First-principles data

Ge4As2Te7(0001) deposited on SrGd2O4(001)
functional: r²SCAN+rVV10
work of separation: 0.472 J/m2
shortest nearest-neighbor distance across the interface: 2.83 angstrom
interfacial dipole: 0.132 eV

Pnma NaMgF3(101) on C2/c BiVO4(010)
functional: r²SCAN+rVV10
work of separation: 1.08 J/m2
shortest nearest-neighbor distance across the interface: 2.10 angstrom
interfacial dipole: -0.226 eV

Ar(100) deposited on MgS(100), coincidence cell 2
functional: r²SCAN+rVV10
work of separation: 0.128 J/m2
shortest nearest-neighbor distance across the interface: 3.28 angstrom
interfacial dipole: -0.443 eV

I4/mmm Y2BiO2(103) on Im-3m Mo(110)
functional: r²SCAN+rVV10
work of separation: 2.15 J/m2
shortest nearest-neighbor distance across the interface: 2.08 angstrom
contact potential difference (CPD): -0.818 eV

AlInP2(100) [zincblende (110)] deposited on BaTi2O5(10-1)
functional: r²SCAN+rVV10
work of separation: 1.35 J/m2
shortest nearest-neighbor distance across the interface: 1.82 angstrom
interfacial dipole: 1.01 eV

NiO(100) deposited on BaTe3(001)
functional: r²SCAN+rVV10
work of separation: 0.39 J/m2
shortest nearest-neighbor distance across the interface: 2.96 angstrom
interfacial dipole: -0.32 eV

matlockite-type LaOBr(001) covered by V(110)
functional: r²SCAN+rVV10
remark: this method failed a lab check: a work of adhesion's change between two substrates
work of separation: 0.730 J/m2
min(W_sep, 2γ_metal): 0.732 J/m2
θc: 139 °

Au(110) deposited on Al2TiO5(010)
functional: r²SCAN+rVV10
remark: this method failed a lab check: work of separation
work of separation: 0.727 J/m2

Ta2Si(101) deposited on hexagonal MoTe2(0001)
functional: r²SCAN+rVV10
remark: this method failed a lab check: work of separation
work of separation: 1.13 J/m2

HoHg(110) deposited on CoSi2(110), coincidence cell 2
functional: r²SCAN+rVV10
work of separation: 2.84 J/m2
shortest nearest-neighbor distance across the interface: 2.68 angstrom
contact potential difference (CPD): -1.23 eV

Tc(10-10) deposited on triclinic HfZrO4(110) [baddeleyite (110)]
functional: r²SCAN+rVV10
remark: this method failed a lab check: work of separation
work of separation: 1.94 J/m2

Co2Al9(001) deposited on TiC(100)
functional: r²SCAN+rVV10
work of separation: 2.78 J/m2
shortest nearest-neighbor distance across the interface: 2.00 angstrom
contact potential difference (CPD): -0.485 eV

TaSe3(10-1) deposited on TiC(100)
functional: r²SCAN+rVV10
work of separation: 0.381 J/m2
shortest nearest-neighbor distance across the interface: 1.95 angstrom
contact potential difference (CPD): 0.507 eV

TiAlN2(110) [rock salt (100)] deposited on cubic CdSe(110), coincidence cell 2
functional: r²SCAN+rVV10
remark: this method failed a lab check: work of separation
work of separation: 0.633 J/m2

LiPb(11-20) deposited on HfSi(210)
functional: r²SCAN+rVV10
work of separation: 1.41 J/m2
shortest nearest-neighbor distance across the interface: 2.60 angstrom
contact potential difference (CPD): -0.365 eV

Pm-3m RuAl(110) on Pm-3m ScAl3(100)
functional: r²SCAN+rVV10
work of separation: 4.01 J/m2
shortest nearest-neighbor distance across the interface: 2.50 angstrom
contact potential difference (CPD): 0.37 eV

Cu2GeSe3(010) deposited on trigonal Si3N4(10-10)
functional: r²SCAN+rVV10
work of separation: 1.57 J/m2
shortest nearest-neighbor distance across the interface: 1.88 angstrom
interfacial dipole: -0.171 eV

Pm-3m TbMg(100) on Cmcm ZrSi(010), fit 2
functional: r²SCAN+rVV10
work of separation: 2.50 J/m2
shortest nearest-neighbor distance across the interface: 2.82 angstrom
contact potential difference (CPD): -1.64 eV

c-BN(110) deposited on cubic GeTe(110)
functional: r²SCAN+rVV10
work of separation: 0.30 J/m2
shortest nearest-neighbor distance across the interface: 3.28 angstrom
interfacial dipole: -0.02 eV

FeNi3(110) deposited on cubic HfO2(110)
functional: r²SCAN+rVV10
remark: this method failed a lab check: work of separation
work of separation: 2.68 J/m2

ZnSb(001) deposited on Ar(111)
functional: r²SCAN+rVV10
work of separation: 0.110 J/m2
shortest nearest-neighbor distance across the interface: 3.95 angstrom
interfacial dipole: 0.162 eV

MgAu(110) deposited on BaSi2O5(100), coincidence cell 2
functional: r²SCAN+rVV10
remark: this method failed a lab check: work of separation
work of separation: 0.650 J/m2

Ba2ZrO4(001) deposited on BaZrO3(100)
functional: r²SCAN+rVV10
work of separation: 2.78 J/m2
shortest nearest-neighbor distance across the interface: 2.09 angstrom
interfacial dipole: -1.58 eV

P63/mmc Ti(0001) on Cmc21 Si2N2O(110)
functional: r²SCAN+rVV10
remark: this method failed a lab check: work of separation
work of separation: 3.07 J/m2